Calculated properties

Task: estimate the PBEsol result for beta-Ge₃N₄ (P6₃/m).
Answer: unit cell volume (Z = 2) 173.4 Å³

Task: estimate the PBEsol result for InCuH2O2 (C2).
Answer: unit cell volume 136.5 Å³, number of formula units Z 2 and volume per atom 11.38 Å³

Q: What does PBE give for Li₄OI₂ (P-6)?
A: The unit cell volume (Z = 1) is 151.8 Å³ and the volume per atom is 21.68 Å³.

Q: What does SevenNet-0+D3(BJ) (machine-learned potential) give for MgNb2O6 (P2/c)?
A: The unit cell volume (Z = 4) is 421.5 Å³ and the volume per atom is 11.71 Å³.

Task: estimate the PET-MAD-S 1.6 (machine-learned potential) result for WSnK₂F₁₂ (Cmmm).
Answer: unit cell volume (Z = 2) 553.6 Å³

Q: What does r2SCAN give for MgPtSn (Pnma)?
A: The unit cell volume is 234.7 Å³ and the number of atoms in the cell is 12.

Task: estimate the r2SCAN result for MoZnO₄ (I4₁md).
Answer: unit cell volume (24 atoms) 266.6 Å³

Q: What does PBE give for β-AgI (P63mc)?
A: The unit cell volume is 150.9 Å³ and the number of atoms in the cell is 4.

Q: What does PBE give for β1-Ni₃Si?
A: The unit cell volume (Z = 1) is 43.16 Å³.

Task: estimate the PBEsol result for Mn5Fe2Ni3 (P4/mmm).
Answer: unit cell volume 113.3 Å³ and number of formula units Z 1

Q: What does SG4 give for Tl₂Ru₃IrSc₆ (I4mm)?
A: The unit cell volume (Z = 2) is 435.2 Å³.

Q: What does PBE give for Zr5FeSb3 (P63/mcm)?
A: The unit cell volume is 375.5 Å³ and the number of formula units Z is 2.

Q: What does r2SCAN give for GaZnKF₆ (P312)?
A: The unit cell volume (Z = 1) is 135.8 Å³.

Task: estimate the r2SCAN+rVV10 result for Ru₂RbO₄F₃ (C2).
Answer: unit cell volume (Z = 2) 284.4 Å³ and volume per atom 14.22 Å³

Q: What does r2SCAN+rVV10 give for NiAu2As2 (P4/mmm)?
A: The unit cell volume is 86.05 Å³, the number of atoms in the cell is 5 and the volume per atom is 17.21 Å³.

Q: What does SCAN give for GaP (P4/mmm)?
A: The unit cell volume (Z = 1) is 32.08 Å³.